First-principles data

Ni3Bi4 (C2/m, monoclinic) by DFT (r2SCAN) → reflectivity for light of wavelength 450 nm 57 %, reflectivity for light of wavelength 550 nm 60 %, reflectivity for light of wavelength 633 nm 64 %, reflectivity for light of wavelength 650 nm 65 %
Ca2Ni3Si5 (Ibam, orthorhombic) by DFT (r2SCAN) → reflectivity for light of wavelength 450 nm 41 %, reflectivity for light of wavelength 550 nm 43 %, reflectivity for light of wavelength 633 nm 51 %, reflectivity for light of wavelength 650 nm 52 %
Ba2Ca3Al3Ge4 (P-62m, hexagonal) by DFT (r2SCAN) → reflectivity for light of wavelength 450 nm 44 %, reflectivity for light of wavelength 550 nm 41 %, reflectivity for light of wavelength 633 nm 37 %, reflectivity for light of wavelength 650 nm 37 %
trinickel boride (Cmcm, orthorhombic) by DFT (r2SCAN) → reflectivity for light of wavelength 450 nm 43 %, reflectivity for light of wavelength 550 nm 57 %, reflectivity for light of wavelength 633 nm 63 %, reflectivity for light of wavelength 650 nm 64 %
Hf3ZrAu2 (P4mm) by DFT (r2SCAN) → reflectivity for light of wavelength 450 nm 52 %, reflectivity for light of wavelength 550 nm 53 %, reflectivity for light of wavelength 633 nm 53 %, reflectivity for light of wavelength 650 nm 53 %
Ba2IrPtZn6 (Fm-3m, cubic) by DFT (r2SCAN) → reflectivity for light of wavelength 450 nm 43 %, reflectivity for light of wavelength 550 nm 36 %, reflectivity for light of wavelength 633 nm 33 %, reflectivity for light of wavelength 650 nm 32 %
Ag5In2Sn (I4/mmm, tetragonal) by DFT (r2SCAN) → reflectivity for light of wavelength 450 nm 75 %, reflectivity for light of wavelength 550 nm 78 %, reflectivity for light of wavelength 633 nm 77 %, reflectivity for light of wavelength 650 nm 77 %
RuPd2Pt (P4mm, tetragonal) by DFT (r2SCAN) → reflectivity for light of wavelength 450 nm 74 %, reflectivity for light of wavelength 550 nm 76 %, reflectivity for light of wavelength 633 nm 78 %, reflectivity for light of wavelength 650 nm 78 %
AuTi4N3 (P63/mmc) by DFT (r2SCAN) → reflectivity for light of wavelength 450 nm 54 %, reflectivity for light of wavelength 550 nm 63 %, reflectivity for light of wavelength 633 nm 64 %, reflectivity for light of wavelength 650 nm 63 %
HfPtAl5 (P4/mmm, tetragonal) by DFT (r2SCAN) → reflectivity for light of wavelength 450 nm 52 %, reflectivity for light of wavelength 550 nm 52 %, reflectivity for light of wavelength 633 nm 58 %, reflectivity for light of wavelength 650 nm 58 %
Ag5Al6 (C2/m, monoclinic) by DFT (r2SCAN) → reflectivity for light of wavelength 450 nm 80 %, reflectivity for light of wavelength 550 nm 78 %, reflectivity for light of wavelength 633 nm 78 %, reflectivity for light of wavelength 650 nm 78 %
TiPtZn (P-3m1, trigonal) by DFT (r2SCAN) → reflectivity for light of wavelength 450 nm 52 %, reflectivity for light of wavelength 550 nm 57 %, reflectivity for light of wavelength 633 nm 56 %, reflectivity for light of wavelength 650 nm 56 %
La3Ni7Ru2 (R-3m, rhombohedral) by DFT (r2SCAN) → reflectivity for light of wavelength 450 nm 59 %, reflectivity for light of wavelength 550 nm 60 %, reflectivity for light of wavelength 633 nm 61 %, reflectivity for light of wavelength 650 nm 61 %
PdCuAl2 (P4/mmm, tetragonal) by DFT (r2SCAN) → reflectivity for light of wavelength 450 nm 59 %, reflectivity for light of wavelength 550 nm 59 %, reflectivity for light of wavelength 633 nm 57 %, reflectivity for light of wavelength 650 nm 56 %
Mg2RhPd (P4/mmm, tetragonal) by DFT (r2SCAN) → reflectivity for light of wavelength 450 nm 53 %, reflectivity for light of wavelength 550 nm 61 %, reflectivity for light of wavelength 633 nm 63 %, reflectivity for light of wavelength 650 nm 63 %
CaMg2In5 (I4/mmm) by DFT (r2SCAN) → reflectivity for light of wavelength 450 nm 81 %, reflectivity for light of wavelength 550 nm 81 %, reflectivity for light of wavelength 633 nm 82 %, reflectivity for light of wavelength 650 nm 81 %
CaYAuIn (P4mm, tetragonal) by DFT (r2SCAN) → reflectivity for light of wavelength 450 nm 52 %, reflectivity for light of wavelength 550 nm 49 %, reflectivity for light of wavelength 633 nm 50 %, reflectivity for light of wavelength 650 nm 50 %
Ca2AgZn5 (Cmcm, orthorhombic) by DFT (r2SCAN) → reflectivity for light of wavelength 450 nm 73 %, reflectivity for light of wavelength 550 nm 75 %, reflectivity for light of wavelength 633 nm 77 %, reflectivity for light of wavelength 650 nm 77 %
UZrRh6 (P4/mmm, tetragonal) by DFT (r2SCAN) → reflectivity for light of wavelength 450 nm 56 %, reflectivity for light of wavelength 550 nm 47 %, reflectivity for light of wavelength 633 nm 55 %, reflectivity for light of wavelength 650 nm 57 %
SrCu9Al4 (I4/mcm, tetragonal) by DFT (r2SCAN) → reflectivity for light of wavelength 450 nm 53 %, reflectivity for light of wavelength 550 nm 58 %, reflectivity for light of wavelength 633 nm 68 %, reflectivity for light of wavelength 650 nm 69 %
La2Ru4Ge3P (P4mm, tetragonal) by DFT (r2SCAN) → reflectivity for light of wavelength 450 nm 40 %, reflectivity for light of wavelength 550 nm 46 %, reflectivity for light of wavelength 633 nm 44 %, reflectivity for light of wavelength 650 nm 44 %
Ba2MgZn (Fm-3m) by DFT (r2SCAN) → reflectivity for light of wavelength 450 nm 51 %, reflectivity for light of wavelength 550 nm 63 %, reflectivity for light of wavelength 633 nm 52 %, reflectivity for light of wavelength 650 nm 50 %
Hf3TiC2As2 (P3m1) by DFT (r2SCAN) → reflectivity for light of wavelength 450 nm 40 %, reflectivity for light of wavelength 550 nm 41 %, reflectivity for light of wavelength 633 nm 42 %, reflectivity for light of wavelength 650 nm 43 %
RhPdCuIn (F-43m, cubic) by DFT (r2SCAN) → reflectivity for light of wavelength 450 nm 51 %, reflectivity for light of wavelength 550 nm 55 %, reflectivity for light of wavelength 633 nm 57 %, reflectivity for light of wavelength 650 nm 57 %
Sc8SiTe4Se3 (R-3m) by DFT (r2SCAN) → reflectivity for light of wavelength 450 nm 26 %, reflectivity for light of wavelength 550 nm 33 %, reflectivity for light of wavelength 633 nm 32 %, reflectivity for light of wavelength 650 nm 33 %
Ta3W2Ru (P4/mmm, tetragonal) by DFT (r2SCAN) → reflectivity for light of wavelength 450 nm 55 %, reflectivity for light of wavelength 550 nm 58 %, reflectivity for light of wavelength 633 nm 60 %, reflectivity for light of wavelength 650 nm 59 %
TiNi5Ga2 (I4/mmm, tetragonal) by DFT (r2SCAN) → reflectivity for light of wavelength 450 nm 60 %, reflectivity for light of wavelength 550 nm 61 %, reflectivity for light of wavelength 633 nm 63 %, reflectivity for light of wavelength 650 nm 63 %
LaIr2In5 (Immm, orthorhombic) by DFT (r2SCAN) → reflectivity for light of wavelength 450 nm 47 %, reflectivity for light of wavelength 550 nm 52 %, reflectivity for light of wavelength 633 nm 52 %, reflectivity for light of wavelength 650 nm 52 %
Ba2InGa2As4 (C2/m, monoclinic) by r²SCAN+rVV10 → reflectivity for light of wavelength 450 nm 43 %, reflectivity for light of wavelength 550 nm 38 %, reflectivity for light of wavelength 633 nm 36 %, reflectivity for light of wavelength 650 nm 35 %
AgAu2AlTe4 (I-42m, tetragonal) by r²SCAN+rVV10 → reflectivity for light of wavelength 450 nm 21 %, reflectivity for light of wavelength 550 nm 12 %, reflectivity for light of wavelength 633 nm 9 %, reflectivity for light of wavelength 650 nm 16 %
ordered Sr0.75Ca0.25Zn2 (R3m, rhombohedral) by DFT (r2SCAN) → reflectivity for light of wavelength 450 nm 66 %, reflectivity for light of wavelength 550 nm 66 %, reflectivity for light of wavelength 633 nm 81 %, reflectivity for light of wavelength 650 nm 81 %
La4SnBiTe2 (P2/m) by r²SCAN+rVV10 → reflectivity for light of wavelength 450 nm 34 %, reflectivity for light of wavelength 550 nm 36 %, reflectivity for light of wavelength 633 nm 34 %, reflectivity for light of wavelength 650 nm 34 %